Computed values

AuSnSb [P6_3/mmc] by DFT (r2SCAN) -> volume per atom 24.9 Å³/atom
Tl2CuCoCl6 [I4/m] by r²SCAN+U -> volume per atom 23.8 Å³/atom
Ba2HgWO6 [I4/m] by hybrid DFT (HSE06) -> volume per atom 15.0 Å³/atom
Sr2CdGe2O7 [C2/c] by DFT (r2SCAN) -> volume per atom 14.2 Å³/atom
BaPb2As2 [R-3m] by r²SCAN+rVV10 -> volume per atom 31.6 Å³/atom
Np3Zr3Ru4Bi2 [P4/mmm] by DFT (PBE) -> volume per atom 21.2 Å³/atom
ZrGeSb [P4/nmm] by rev-vdW-DF2 -> volume per atom 21.8 Å³/atom
NiMo [Pm-3m] by SevenNet-l3i5 (machine-learned potential) -> volume per atom 13.5 Å³/atom
LaCuBiSb [P4/nmm] by DFT (r2SCAN) -> volume per atom 26.1 Å³/atom
Cd2SeTe [P3m1] by PET-OMAD-S (machine-learned potential) -> volume per atom 31.1 Å³/atom
Zr2CN [R-3m] by rev-vdW-DF2 -> volume per atom 12.5 Å³/atom
SrCdSiS4 [I-4] by DFT (r2SCAN) -> volume per atom 24.0 Å³/atom